DFT results

We ran r2SCAN on Bi in Pd at 700 K and found that its GB segregation free energy is -0.368 eV, its segregation energy at the most favourable site is -0.523 eV and its change in crystal volume due to one solute atom is 8.187 Å³.